First-principles data

r²SCAN with HSE06 band edges predicts that the S self-interstitial (S_i) in Hf2 N2 S1 (#71) (remark: further charges may be stable) has a ZPL energy for hole capture by the -2 charge state of 1.68 eV and a reorganisation energy λ for hole capture by a centre of charge -2 of 1.20 eV.
r²SCAN with HSE06 band edges gives the O self-interstitial (O_i) in X1 phase Y2SiO5 (remark: further charges may be stable) a trap level E_t − E_v (+/2+) of 0.46 eV, a trap depth E_c − E_t (+/2+) of 6.06 eV, a trap level E_t − E_v (0/+) of 1.06 eV, a trap depth E_c − E_t (0/+) of 5.46 eV, a trap level E_t − E_v (2−/0) of 2.92 eV and a trap depth E_c − E_t (2−/0) of 3.60 eV.
r2SCAN gives InGa2Sn (Pmmn) a CIELAB lightness L* of 95, an a* of 0.00, a CIELAB b* of 0.00 and a C*_ab of 0.00.
r2SCAN predicts that B2 Ir3 Np1 (#191) has a magnitude of the spin contribution to the neptunium magnetic moment in the presence of SOC of 3.45 μB and a total spin magnetic moment with spin-orbit coupling of 3.56 μB per formula unit.